DFT results

Y<sub>6</sub>MoO<sub>12</sub> (space group R-3, #148), start: r²SCAN / G₀W₀@r2SCAN / least direct gap by G0W0 from r2SCAN: 4.36 eV / excess of the least direct gap over the band gap by G0W0 from r2SCAN: 0.06 eV
NiRh<sub>2</sub>B<sub>2</sub> (space group C2/c, #15) / DFT-r2SCAN / bulk modulus: 227 GPa
C<sub>17</sub>H<sub>9</sub>ClO<sub>3</sub> (space group P-1, #2) / r2SCAN+rVV10 / hole mass (along [1−10]): 2.9 m_e
carbon dioxide-III (space group Cmce, #64), pressurized to 0.5 GPa / rVV10 / hole mass (harmonic mean over directions): 2.625 m_e
Al<sub>11</sub>Se<sub>16</sub> (space group P-4m2, #115), (111) slab / DFT-r2SCAN / surface energy: 0.3 J/m²
Mn<sub>2</sub>ZrWO<sub>8</sub> (space group Cmmm, #65), (010) slab, 7.0 Å slab / DFT-PBEsol (remark: not the ground state) / surface electron affinity: 5.5 eV
HfZr<sub>2</sub>Ni<sub>3</sub>Al<sub>3</sub> (space group Amm2, #38) / DFT-r2SCAN / nearest neighbours (Ni–Al): 2.42 Å / nearest neighbours (Hf–Ni): 2.69 Å / nearest neighbours (Zr–Ni): 2.71 Å
RuGa<sub>15</sub>Si<sub>8</sub>Te<sub>8</sub> (space group C2, #5) / DFT-HSE06 / computed band gap: 0.0 eV